Computed values

r²SCAN run on Ca2Ag3AsO6 [No. 12] finished: principal EFG component Vzz at the Ca site = 4.57 ×10²¹ V/m², electric field gradient asymmetry η at the calcium nucleus = 0.01, magnitude of the Ca quadrupole coupling constant = 4.51 MHz, highest Ca NQR frequency = 0.967 MHz, principal EFG component Vzz at the As site = -0.29 ×10²¹ V/m², electric field gradient asymmetry η at the arsenic nucleus = 0.81
r²SCAN run on Tl3La(BO3)4 [No. 155] finished: principal EFG component Vzz at the Tl site = -6.40 ×10²¹ V/m², electric field gradient asymmetry η at the thallium nucleus = 0.53, principal EFG component Vzz at the La site = -9.01 ×10²¹ V/m², electric field gradient asymmetry η at the lanthanum nucleus = 0.00, magnitude of the La quadrupole coupling constant = 44.9 MHz, highest La NQR frequency = 9.62 MHz
r²SCAN run on marcasite-type MnSb2 finished: principal EFG component Vzz at the Mn site = 2.29 ×10²¹ V/m², electric field gradient asymmetry η at the manganese nucleus = 0.85, magnitude of the Mn quadrupole coupling constant = 18.3 MHz, highest Mn NQR frequency = 4.96 MHz, principal EFG component Vzz at the Sb site = 16.4 ×10²¹ V/m², electric field gradient asymmetry η at the antimony nucleus = 0.92
r2SCAN+rVV10 run on Tl2GeTeO6 [R3] finished: principal EFG component Vzz at the Ge site = 1.36 ×10²¹ V/m², electric field gradient asymmetry η at the germanium nucleus = 0.00, magnitude of the Ge quadrupole coupling constant = 6.46 MHz, highest Ge NQR frequency = 1.08 MHz, principal EFG component Vzz at the Te site = 3.49 ×10²¹ V/m², electric field gradient asymmetry η at the tellurium nucleus = 0.00
r2SCAN+rVV10 run on Tl2BeSnSe4 [No. 82] finished: principal EFG component Vzz at the Se site = 28.2 ×10²¹ V/m², electric field gradient asymmetry η at the selenium nucleus = 0.26
r2SCAN+rVV10 run on CdBeTe2 [I-42d] finished: principal EFG component Vzz at the Te site = 2.32 ×10²¹ V/m², electric field gradient asymmetry η at the tellurium nucleus = 0.86
r2SCAN+rVV10 run on Ca2CdAsP [Cmc21] finished: principal EFG component Vzz at the Cd site = 5.70 ×10²¹ V/m², electric field gradient asymmetry η at the cadmium nucleus = 0.78, principal EFG component Vzz at the As site = 11.2 ×10²¹ V/m², electric field gradient asymmetry η at the arsenic nucleus = 0.88, magnitude of the As quadrupole coupling constant = 84.4 MHz, highest As NQR frequency = 47.3 MHz
r²SCAN run on SrCo2As2 [No. 139] finished: principal EFG component Vzz at the Sr site = -2.16 ×10²¹ V/m², electric field gradient asymmetry η at the strontium nucleus = 0.54, magnitude of the Sr quadrupole coupling constant = 15.9 MHz, highest Sr NQR frequency = 2.59 MHz, principal EFG component Vzz at the Co site = 1.51 ×10²¹ V/m², electric field gradient asymmetry η at the cobalt nucleus = 0.87
r²SCAN run on GePoO4 [No. 141] finished: principal EFG component Vzz at the Ge site = -6.56 ×10²¹ V/m², electric field gradient asymmetry η at the germanium nucleus = 0.00, magnitude of the Ge quadrupole coupling constant = 31.1 MHz, highest Ge NQR frequency = 5.18 MHz, principal EFG component Vzz at the Po site = -7.41 ×10²¹ V/m², electric field gradient asymmetry η at the polonium nucleus = 0.00
r2SCAN+rVV10 run on BaSe2F10 [No. 15] finished: principal EFG component Vzz at the Ba site = -5.66 ×10²¹ V/m², electric field gradient asymmetry η at the barium nucleus = 0.83, magnitude of the Ba quadrupole coupling constant = 32.3 MHz, highest Ba NQR frequency = 17.9 MHz, principal EFG component Vzz at the Se site = -20.0 ×10²¹ V/m², electric field gradient asymmetry η at the selenium nucleus = 0.08
r²SCAN run on La3Ni4Sn2 [C2/m] finished: principal EFG component Vzz at the Sn site = -0.82 ×10²¹ V/m², electric field gradient asymmetry η at the tin nucleus = 0.61
r²SCAN run on Ti2RuIn [No. 123] finished: principal EFG component Vzz at the Ti site = 0.90 ×10²¹ V/m², electric field gradient asymmetry η at the titanium nucleus = 0.00, magnitude of the Ti quadrupole coupling constant = 5.38 MHz, highest Ti NQR frequency = 1.15 MHz, principal EFG component Vzz at the Ru site = 6.55 ×10²¹ V/m², electric field gradient asymmetry η at the ruthenium nucleus = 0.00
r²SCAN run on Ca3GaP3 [Pnma] finished: principal EFG component Vzz at the Ga site = -1.57 ×10²¹ V/m², electric field gradient asymmetry η at the gallium nucleus = 0.98, magnitude of the Ga quadrupole coupling constant = 6.51 MHz, highest Ga NQR frequency = 3.74 MHz
r2SCAN+rVV10 run on C2H7O8PSr [No. 14] finished: principal EFG component Vzz at the Sr site = -3.33 ×10²¹ V/m², electric field gradient asymmetry η at the strontium nucleus = 0.26, magnitude of the Sr quadrupole coupling constant = 24.6 MHz, highest Sr NQR frequency = 4.07 MHz, principal EFG component Vzz at the P site = 3.66 ×10²¹ V/m², electric field gradient asymmetry η at the phosphorus nucleus = 0.71
r²SCAN run on CaPt2InSi [No. 129] finished: principal EFG component Vzz at the Ca site = 1.67 ×10²¹ V/m², electric field gradient asymmetry η at the calcium nucleus = 0.00, magnitude of the Ca quadrupole coupling constant = 1.65 MHz, highest Ca NQR frequency = 0.353 MHz, principal EFG component Vzz at the In site = -5.37 ×10²¹ V/m², electric field gradient asymmetry η at the indium nucleus = 0.00
r2SCAN+U run on SrLaMnTaO6 [Pc] finished: principal EFG component Vzz at the Sr site = -4.86 ×10²¹ V/m², electric field gradient asymmetry η at the strontium nucleus = 0.38, magnitude of the Sr quadrupole coupling constant = 35.9 MHz, highest Sr NQR frequency = 5.91 MHz, principal EFG component Vzz at the La site = -10.8 ×10²¹ V/m², electric field gradient asymmetry η at the lanthanum nucleus = 0.34
r2SCAN+rVV10 run on BaLaAgTe2Se [No. 63] finished: principal EFG component Vzz at the La site = -2.59 ×10²¹ V/m², electric field gradient asymmetry η at the lanthanum nucleus = 0.61, magnitude of the La quadrupole coupling constant = 12.9 MHz, highest La NQR frequency = 2.66 MHz, principal EFG component Vzz at the Te site = 15.8 ×10²¹ V/m², electric field gradient asymmetry η at the tellurium nucleus = 0.11
r2SCAN+rVV10 run on NaBi2USe6 [No. 146] finished: principal EFG component Vzz at the Na site = 0.198 ×10²¹ V/m², electric field gradient asymmetry η at the sodium nucleus = 0.00, magnitude of the Na quadrupole coupling constant = 0.499 MHz, highest Na NQR frequency = 0.250 MHz
r²SCAN run on CaY2Pd2 [No. 127] finished: principal EFG component Vzz at the Ca site = 2.06 ×10²¹ V/m², electric field gradient asymmetry η at the calcium nucleus = 0.00, magnitude of the Ca quadrupole coupling constant = 2.03 MHz, highest Ca NQR frequency = 0.436 MHz, principal EFG component Vzz at the Y site = 5.16 ×10²¹ V/m², electric field gradient asymmetry η at the yttrium nucleus = 0.07
r²SCAN run on Y2NiGa [No. 11] finished: principal EFG component Vzz at the Ni site = 5.53 ×10²¹ V/m², electric field gradient asymmetry η at the nickel nucleus = 0.49, magnitude of the Ni quadrupole coupling constant = 21.7 MHz, highest Ni NQR frequency = 11.3 MHz, principal EFG component Vzz at the Ga site = 6.10 ×10²¹ V/m², electric field gradient asymmetry η at the gallium nucleus = 0.20
r2SCAN+rVV10 run on SrCaIrGa [No. 160] finished: principal EFG component Vzz at the Sr site = -1.71 ×10²¹ V/m², electric field gradient asymmetry η at the strontium nucleus = 0.00, magnitude of the Sr quadrupole coupling constant = 12.6 MHz, highest Sr NQR frequency = 2.10 MHz, principal EFG component Vzz at the Ca site = 0.20 ×10²¹ V/m², electric field gradient asymmetry η at the calcium nucleus = 0.00
r²SCAN run on Zr2InN [No. 166] finished: principal EFG component Vzz at the Zr site = 2.55 ×10²¹ V/m², electric field gradient asymmetry η at the zirconium nucleus = 0.00, magnitude of the Zr quadrupole coupling constant = 10.9 MHz, highest Zr NQR frequency = 3.26 MHz, principal EFG component Vzz at the In site = -26.6 ×10²¹ V/m², electric field gradient asymmetry η at the indium nucleus = 0.00
r²SCAN run on Rb2TiO3 [No. 64] finished: principal EFG component Vzz at the Ti site = -3.15 ×10²¹ V/m², electric field gradient asymmetry η at the titanium nucleus = 0.97, magnitude of the Ti quadrupole coupling constant = 18.8 MHz, highest Ti NQR frequency = 3.63 MHz
r²SCAN run on Li2PdPb2 [Fddd] finished: principal EFG component Vzz at the Li site = 0.07 ×10²¹ V/m², electric field gradient asymmetry η at the lithium nucleus = 0.77, magnitude of the Li quadrupole coupling constant = 0.069 MHz, highest Li NQR frequency = 0.038 MHz, principal EFG component Vzz at the Pd site = -0.34 ×10²¹ V/m², electric field gradient asymmetry η at the palladium nucleus = 0.12
r2SCAN+U run on Rb3PbNp2O9 [No. 164] finished: principal EFG component Vzz at the Pb site = -0.88 ×10²¹ V/m², electric field gradient asymmetry η at the lead nucleus = 0.00
r²SCAN run on Ag2ScInO4 [P-3m1] finished: principal EFG component Vzz at the Ag site = -19.4 ×10²¹ V/m², electric field gradient asymmetry η at the silver nucleus = 0.00, principal EFG component Vzz at the Sc site = 4.16 ×10²¹ V/m², electric field gradient asymmetry η at the scandium nucleus = 0.00, magnitude of the Sc quadrupole coupling constant = 22.1 MHz, highest Sc NQR frequency = 4.75 MHz
r²SCAN run on ordered Ba0.5Ca0.5PtSn2 [No. 38] finished: principal EFG component Vzz at the Ba site = -9.12 ×10²¹ V/m², electric field gradient asymmetry η at the barium nucleus = 0.91, magnitude of the Ba quadrupole coupling constant = 52.1 MHz, highest Ba NQR frequency = 29.4 MHz, principal EFG component Vzz at the Ca site = -1.68 ×10²¹ V/m², electric field gradient asymmetry η at the calcium nucleus = 0.80
r²SCAN run on Ca2Pt2InGe3 [No. 8] finished: principal EFG component Vzz at the In site = 8.09 ×10²¹ V/m², electric field gradient asymmetry η at the indium nucleus = 0.07, magnitude of the In quadrupole coupling constant = 151 MHz, highest In NQR frequency = 25.1 MHz
r²SCAN run on CaSbO2At [Cmcm] finished: principal EFG component Vzz at the Ca site = 2.32 ×10²¹ V/m², electric field gradient asymmetry η at the calcium nucleus = 0.28, magnitude of the Ca quadrupole coupling constant = 2.29 MHz, highest Ca NQR frequency = 0.487 MHz, principal EFG component Vzz at the Sb site = -23.0 ×10²¹ V/m², electric field gradient asymmetry η at the antimony nucleus = 0.16
r²SCAN run on AgSn [No. 194] finished: principal EFG component Vzz at the Ag site = -4.33 ×10²¹ V/m², electric field gradient asymmetry η at the silver nucleus = 0.00, principal EFG component Vzz at the Sn site = 4.45 ×10²¹ V/m², electric field gradient asymmetry η at the tin nucleus = 0.00
r²SCAN run on SrMg2InGa [I4mm] finished: principal EFG component Vzz at the Ga site = 1.00 ×10²¹ V/m², electric field gradient asymmetry η at the gallium nucleus = 0.00, magnitude of the Ga quadrupole coupling constant = 4.16 MHz, highest Ga NQR frequency = 2.08 MHz
r²SCAN run on Au5GaSn4 [P1] finished: principal EFG component Vzz at the Ga site = 4.26 ×10²¹ V/m², electric field gradient asymmetry η at the gallium nucleus = 0.17, magnitude of the Ga quadrupole coupling constant = 17.6 MHz, highest Ga NQR frequency = 8.84 MHz